Simulation summary

r2SCAN+rVV10 run on Ba3Si4 in Immm finished: cell volume (Z = 2) = 394.0 Å³
DFT-LDA run on orthorhombic Al₂GaN₃ in #71 finished: cell volume (12 atoms) = 102.4 Å³, volume per atom = 8.537 Å³
DFT (PBEsol) run on KAuCdS2 in P2/c finished: cell volume (10 atoms) = 253.4 Å³
GFN1-xTB (tight binding) run on triclinic Ga₅SbP₆ in #1 finished: cell volume (Z = 1) = 271.6 Å³
DFT (PBEsol) run on rhombohedral SnCdTe₂ in #166 finished: cell volume (hexagonal axes) = 694.6 Å³, number of atoms in the cell = 24, volume per atom = 28.94 Å³
r2SCAN+D3(BJ)-ATM run on orthorhombic antimony selenide bromide in #36 finished: cell volume = 361.8 Å³, number of formula units Z = 4, volume per atom = 30.15 Å³
r2SCAN meta-GGA run on tetragonal TlHF₂ in #140 finished: cell volume (Z = 4) = 244.8 Å³
r2SCAN meta-GGA run on tetragonal FeMn₂NiSe₄ in #82 finished: cell volume = 362.2 Å³, number of formula units Z = 2
DFT (PBEsol) run on tetragonal PbAgAs in #131 finished: cell volume = 163.9 Å³, number of formula units Z = 2, volume per atom = 27.32 Å³
MACE-MPA-0 (machine-learned potential) run on orthorhombic HfAl₂BaO₆ in #44 finished: cell volume (Z = 2) = 226.2 Å³
DFT (PBEsol) run on Nb3SbO8F4 in Pmm2 finished: cell volume (Z = 1) = 238.9 Å³
r2SCAN meta-GGA run on tetragonal NiNa₂KO₂ in #139 finished: cell volume (12 atoms) = 194.0 Å³
DFT (PBEsol) run on tetragonal La₄O₃ in #139 finished: cell volume (14 atoms) = 268.1 Å³, volume per atom = 19.15 Å³
r2SCAN meta-GGA run on hexagonal Tl₉Rb₅ in #189 finished: cell volume (42 atoms) = 1679 Å³, volume per atom = 39.97 Å³
r2SCAN0 run on monoclinic CoPdNiCs₂S₄ in #12 finished: cell volume = 459.8 Å³, number of atoms in the cell = 18
r2SCAN meta-GGA run on cubic Mn₆Mo₆C in #227 finished: cell volume (Z = 8) = 1385 Å³
r2SCAN meta-GGA run on orthorhombic ditungsten nitride in #58 finished: cell volume (6 atoms) = 73.43 Å³
DFT (PBE) run on cubic triiron silicide in #225 finished: cell volume (Z = 4) = 177.6 Å³
DFT (PBEsol) run on rhombohedral PbPt₃KS₂ in #166 finished: cell volume (hexagonal axes) = 453.2 Å³, number of formula units Z = 3
MACE-MPA-0 (machine-learned potential) run on cubic perovskite potassium metaniobate finished: cell volume = 66.77 Å³, number of atoms in the cell = 5, volume per atom = 13.35 Å³
r2SCAN meta-GGA run on tetragonal ordered Ta₂.₅Nb₀.₅Sb in #115 finished: cell volume = 146.8 Å³, number of atoms in the cell = 8
DFT (PBEsol) run on hexagonal cadmium monosulfide finished: cell volume = 99.27 Å³, number of atoms in the cell = 4
SevenNet-l3i5 (machine-learned potential) run on tetragonal Li₂RbCsTe₂ in #99 finished: cell volume = 204.7 Å³, number of formula units Z = 1
MACE-MPA-0 (machine-learned potential) run on monoclinic Bi₂SrBaO₂Se₃ in #8 finished: cell volume = 479.4 Å³, number of atoms in the cell = 18
r2SCAN+rVV10 run on trigonal Pd₂LaBaSb₂ in #164 finished: cell volume (6 atoms) = 164.9 Å³
LAK run on 4H-SiC in P63mc finished: cell volume (8 atoms) = 83.23 Å³, volume per atom = 10.40 Å³
r2SCAN+rVV10 run on tetragonal Pt₆PdUTh₂ in #139 finished: cell volume (20 atoms) = 389.4 Å³
r2SCAN meta-GGA run on SrF2 in P-62m finished: cell volume (9 atoms) = 130.9 Å³
HSE06+D3(BJ) run on triclinic Ga₃In₃SeS₂Te₃ in #1 finished: cell volume (12 atoms) = 306.1 Å³, volume per atom = 25.51 Å³
r2SCAN meta-GGA run on orthorhombic GaPt₃ in #63 finished: cell volume (Z = 4) = 241.4 Å³
r2SCAN meta-GGA run on orthorhombic ordered Sr₀.₅Ca₀.₅PdGa₂ in #38 finished: cell volume (16 atoms) = 328.8 Å³
PET-MAD-S 1.6 (machine-learned potential) run on VMoP2 in Imm2 finished: cell volume (8 atoms) = 110.6 Å³